Simulation summary

Calculations on HfRh₄Zn₃ [R3̄m] with r2SCAN yield a shortest Rh–Zn distance of 2.57 Å and a shortest Hf–Rh distance of 2.67 Å. With r2SCAN, we obtain for CaIr₂Al₉ [I4₁/amd] a shortest Ir–Al distance of 2.59 Å and a shortest Ca–Al distance of 3.29 Å. Calculations on YCu4P2 [P42/mnm] with r2SCAN yield a shortest Cu–P distance of 2.32 Å and a shortest Y–P distance of 2.88 Å. Calculations on β-thallous perrhenate with r2SCAN yield a shortest Re–O distance of 1.73 Å and a shortest Tl–O distance of 2.83 Å. With r2SCAN+rVV10, we obtain for Cs₂AgErCl₆ [Fm3̄m] a shortest Er–Cl distance of 2.59 Å, a shortest Ag–Cl distance of 2.70 Å and a shortest Cs–Cl distance of 3.74 Å. With r2SCAN, we obtain for Tl(BF4)F [P-1] a shortest B–F distance of 1.36 Å and a shortest Tl–F distance of 1.99 Å. Calculations on Mg₃Pt₂AuGa₃ [P6̄2m] with r2SCAN yield a shortest Pt–Ga distance of 2.58 Å, a shortest Au–Ga distance of 2.69 Å and a shortest Mg–Au distance of 2.80 Å. With r2SCAN, we obtain for LaGaGe [I4₁md] a shortest Ga–Ge distance of 2.43 Å and a shortest La–Ge distance of 3.25 Å.